## PmGd₂N₃ in P3̄m1, trigonal
DFT-r2SCAN results
μ_Gd (excl. Pm 4f moments): 6.93 μB